- Ir₃MgNb₂Sb₃ in Cc, #9: r2SCAN + SOC magnitude of the valence-band spin splitting 60 meV, conduction-band spin splitting 0.00 meV, conduction-band spin-splitting coefficient α 0.08 eV Å
- Mo₃Se₆Te₂W in P6̄m2, #187: r2SCAN + SOC magnitude of the valence-band spin splitting 410 meV, conduction-band spin splitting 4 meV
- AgCr₄O₁₄Tl₃ in C2/c, #15: r2SCAN + SOC magnitude of the valence-band spin splitting 0.00 meV, spin-splitting coefficient αVB 0.00 eV Å, conduction-band spin splitting 0.00 meV, conduction-band spin-splitting coefficient α 0.00 eV Å
- Na3AlSe3 in P21/c: r2SCAN + SOC magnitude of the valence-band spin splitting 0.00 meV, spin-splitting coefficient αVB 0.00 eV Å, conduction-band spin splitting 0.00 meV, conduction-band spin-splitting coefficient α 0.00 eV Å
- Ag₃Br₇Pd in Cm, #8: r2SCAN + SOC magnitude of the valence-band spin splitting 28 meV, spin-splitting coefficient αVB 0.29 eV Å, conduction-band spin splitting 0.00 meV, conduction-band spin-splitting coefficient α 0.11 eV Å
- (C₁₂H₁₀O₄N₂)Cl₂ in C2, #5: r2SCAN + SOC magnitude of the valence-band spin splitting 19 meV, conduction-band spin splitting 0.00 meV
- Se₄Te in Cc, #9: r2SCAN + SOC magnitude of the valence-band spin splitting 68 meV, spin-splitting coefficient αVB 0.46 eV Å, conduction-band spin splitting 88 meV
- S₄Sb₂Sr in Cc, #9: r2SCAN + SOC magnitude of the valence-band spin splitting 0.00 meV, spin-splitting coefficient αVB 0.07 eV Å, conduction-band spin splitting 58 meV